Computed values

Compound & Symmetry & Method & Remark & Result & observed \\
\hline
antiferroelectric NaCN & - & HSE06+BSE & - & binding energy of the lowest direct exciton 2.940 eV; energy of the lowest bright exciton 4.127 eV; refractive index at 589 nm with excitons 1.651 & NaCN (B1, Fm-3m): refractive index 1.452 (at 589 nm) \\
NbNi₆Cu & P6̄m2 & r2SCAN & - & plasma frequency 2.40 eV; rms Fermi velocity 2.14 ×10⁵ m/s; resistivity times mean free path 21.4 ×10⁻¹⁶ Ω m²; lowest plasma frequency 2.39 eV; highest plasma frequency 2.43 eV; resistivity times mean free path along best axis 19.3 ×10⁻¹⁶ Ω m² & - \\
ZrSi(010) on a Rh(100) substrate & - & r2SCAN+rVV10 & - & work of separation 6.35 J/m²; shortest distance across 2.42 Å; contact potential -0.655 eV & - \\
Y₂ScZrO & P4/mmm & r2SCAN & - & mean interband ε2 from 800 to 2500 nm 26 & - \\
Ga₂Ti₅N₃(011̄2) surface & R3̄m & r2SCAN & - & work function 3.7 eV & - \\
CaMgCdCl₆ & P3̄1c & r2SCAN+rVV10 & - & quadrupole coupling size (Mg) 0.062 MHz; highest NQR line (Mg) 0.018 MHz; field gradient Vzz (Cd) 1.13 ×10²¹ V/m²; field gradient's asymmetry (Cd) 0.00; field gradient Vzz (Cl) -7.88 ×10²¹ V/m²; field gradient's asymmetry (Cl) 0.37 & - \\
Y₅Ru₄Ga & P4/mmm & r2SCAN & - & volume 20 Å³/atom & - \\
Ta₃Fe & P2₁/m & r2SCAN & - & sizes of spin moments (with spin-orbit coupling, Fe) 0.58 μB; net spin moment (with spin-orbit coupling) 0.27 μB per formula unit & - \\
hexagonal CoS & - & r2SCAN & - & formation energy -0.4 eV/atom & formation enthalpy -20.2 kcal/mol (298 K) \\
SrLaAuO₃ & Cmcm & r2SCAN & has imaginary modes & most imaginary phonon frequency -27 cm-1; highest phonon frequency 665 cm-1; highest longitudinal phonon frequency at gamma 665 cm-1 & - \\
C12H20O4 & P21 & r2SCAN+rVV10 & - & formation energy -0.3 eV/atom & - \\
K₃O & C2/m & r2SCAN+rVV10 & - & volume 40 Å³/atom & - \\